Calculated properties

When the (100) facet of orthorhombic strontium scandium oxide SrSc4O6 (Cmcm) (top layer SrSc4O6, then SrSc4O6) is calculated with DFT (r2SCAN), the outer atoms move out from slab middle (Sr) is 1.07 Å. When p-type carriers in monoclinic Nd(OH)2Cl (neodymium dihydroxychloride) (P2_1/m) is calculated with hybrid DFT (HSE06), the Seebeck coefficient at 600 K (doping 1e+18 per cm³) is 740 μV/K, the Seebeck coefficient at 600 K (doping 1e+19 per cm³) is 542 μV/K, the Seebeck coefficient at 600 K (doping 1e+20 per cm³) is 348 μV/K and the Seebeck coefficient at 600 K (doping 1e+21 per cm³) is 172 μV/K. When Ba2YMoO6 (C2/m) is calculated with r2SCAN+U shifted to the HSE06 gap, the refractive index at long wavelengths is 2.19, the electronic permittivity is 4.79, the refractive index at 589 nm is 2.27, the birefringence at long wavelengths is 0.059, the birefringence at 589 nm is 0.047 and the onset of direct absorption at 1 per μm is 3.08 eV. We ran r2SCAN + spin-orbit coupling on p-type carriers in tetragonal calcium lanthanum tantalum nitride CaLa2Ta2N6 (I4/mmm) (remark: The undoped crystal's own electrons and holes change the coefficient by 10 μV/K or more up to 10¹⁸ per cm³ at 300 K, up to 10¹⁹ at 600 K and up to 10²⁰ at 900 K, and the second set's often at heavier doping and lower temperature too. Those values, of which some even have their sign reversed, hang on the gap, and on giving electrons and holes the same relaxation time. r2SCAN usually makes a gap too narrow. HSE06 gives these bands a gap of 0.78 eV) and found that its Seebeck coefficient at 900 K (doping 1e+18 per cm³) is -138 μV/K, its Seebeck coefficient at 900 K (doping 1e+19 per cm³) is -79 μV/K, its Seebeck coefficient at 900 K (doping 1e+20 per cm³) is 194 μV/K and its Seebeck coefficient at 900 K (doping 1e+21 per cm³) is 92 μV/K. We ran r2SCAN+rVV10 with HSE06 band edges on a Si interstitial in tetragonal Al2SiTe (I-42d) (under the most favorable growth conditions for the defect) and found that its formation energy with Fermi level at valence band top (charge +3) is 2.21 eV, its formation energy with Fermi level at valence band top (charge +2) is 1.52 eV, its formation energy with Fermi level at valence band top (charge +1) is 2.14 eV and its formation energy with Fermi level at valence band top (charge 0) is 3.10 eV. We ran hybrid DFT (HSE06) on C8H10CuNS (R3) and found that its theoretical least direct gap is 3.63 eV and its theoretical band gap with spin-orbit coupling is 3.42 eV. When monoclinic Ba6Sr2Ca intermetallic (P2_1/m) is calculated with DFT (r2SCAN), the energy above hull is 0.0 meV/atom, the cohesive energy is 2.04 eV/atom and the density is 3.12 g/cm³. When monoclinic rubidium lanthanum tin sulfide RbLaSnS4 (P2_1/m) is calculated with r2SCAN + spin-orbit coupling, the r2SCAN gap with the coupling is 2.52 eV. We ran DFT (r2SCAN) on TiPd8Sb2 (C2/m) and found that its electrons per atom (filled shells, Sb 5p) is 3.2 and its band centre from the Fermi level (filled shells, Sb 5p) is -4.29 eV. When monoclinic AgTeSe (P2/c) is calculated with r2SCAN+rVV10, the formation energy is -0.03 eV per atom. We ran DFT (r2SCAN) on PtZn4 (I4/m) and found that its unscreened plasma energy of free electrons is 6.70 eV, its least unscreened plasma energy over polarisations is 6.47 eV, its lowest plasmon is 15.19 eV, its plasmonic quality −ε1/ε2 at 633 nm is 0.70, its sunlight absorbed by an opaque piece is 30 % and its daylight through a 10 nm film is 23 %. We ran DFT (r2SCAN) on shandite-type Ni3Tl2S2 and found that its plasma frequency is 2.80 eV, its rms Fermi velocity is 3.13 ×10⁵ m/s, its resistivity times mean free path is 21.8 ×10⁻¹⁶ Ω m², its lowest plasma frequency is 2.31 eV, its highest plasma frequency is 3.02 eV and its resistivity times mean free path along best axis is 19.1 ×10⁻¹⁶ Ω m². When MgV2O4 (P1) is calculated with r2SCAN+U, the formation energy is -2.64 eV per atom. We ran DFT (r2SCAN) on rhombohedral palladium aluminum germanide Pd4Al3Ge (R3) and found that its mean Bader charge (Pd) is -1.40 e, its mean Bader charge (Al) is 1.81 e and its mean Bader charge (Ge) is 0.19 e. When p-type carriers in rhombohedral LaGa3(BO3)4 (R32) is calculated with r2SCAN + spin-orbit coupling (remark: The holes are so heavy that they may hop rather than move in bands, which the calculation assumes), the Seebeck coefficient at 600 K (doping 1e+18 per cm³) is 792 μV/K, the Seebeck coefficient at 600 K (doping 1e+19 per cm³) is 593 μV/K, the Seebeck coefficient at 600 K (doping 1e+20 per cm³) is 395 μV/K and the Seebeck coefficient at 600 K (doping 1e+21 per cm³) is 192 μV/K. We ran DFT (LDA) on tetragonal Ag8Al intermetallic (I4/mmm) and found that its density of states within about 0.2 eV of the Fermi level is 0.283 states/eV per atom. We ran hybrid DFT (HSE06) on monoclinic Na2CuP4O12 (C2/c) and found that its theoretical band gap is 4.69 eV. When monolayer α-In2Se3 (octahedral In down) on RuAl(110) is calculated with r2SCAN+rVV10 (remark: the sheet didn't stay whole), the unrelaxed work of separation is 2.94 J/m², the spacing is 2.05 Å, the work function of the contact is 4.83 eV and the change of vacuum level on adding the sheet is -0.683 eV. Experiment gives SnS (Pnma) a surface electron affinity of 3.65 eV (single crystal, 300 K, XPS and IPES). When the (111) facet of β-stannous sulfide (Cmcm) (top layer SnS, then SnS, from the bulk band edges) is calculated with r2SCAN+rVV10, the surface electron affinity is 4.17 eV. When YSc8 (I4/mmm) is calculated with DFT (r2SCAN), the formation energy is 0.09 eV per atom. When monoclinic BaMn2TiSi2O10 (P2_1/m) is calculated with r2SCAN+U, the theoretical band gap is 0.65 eV. When orthorhombic SnHfSi2O8 (Cmmm) (in the unit cell of SnGeSi2O8) is calculated with HSE06+BSE, the binding energy of the lowest direct exciton is 0.462 eV and the refractive index at 589 nm with excitons is 1.959. In experiments on NdCl3·6H2O (P2/c), the formation enthalpy is -2874.2 kJ/mol for NdCl3(H2O)6, or -1.354 eV/atom (298.15 K, solution calorimetry). We ran r2SCAN+rVV10 on monoclinic NdCl3·6H2O (P2/c) and found that its formation energy is -1.41 eV per atom. When the junction between KxAg1−xTaO3 (x = 0.5) and KxNa1−xTaO3 (x = 0.5) on KTaO3(001) is calculated with a dielectric-dependent hybrid + spin-orbit coupling, the hole barrier from the first layer into the second is 0.251 eV, the theoretical first layer's gap is 3.576 eV and the theoretical second layer's gap is 3.856 eV.